MgAgInSn (P3m1)
functional: HSE06 hybrid DFT
lowest optical phonon at the zone centre (negative if imaginary): 64.26 cm⁻¹

InCoF6 (R-3, No. 148)
functional: r2SCAN meta-GGA
remark: doubtful: the run may have ended in a false, metastable or unconverged electronic or spin state
lowest optical phonon at the zone centre (negative if imaginary): -828.7 cm⁻¹

B2 MnPd, -2.4% (001) biaxial strain
functional: HSE06 hybrid DFT
remark: not the ground state
lowest optical phonon at the zone centre (negative if imaginary): 191.2 cm⁻¹

Na2AuF (R-3m, No. 166)
functional: vdW-DF2
remark: doubtful: it relaxed to a cell whose proportions differ from the given one's by over 8%
lowest optical phonon at the zone centre (negative if imaginary): 82.41 cm⁻¹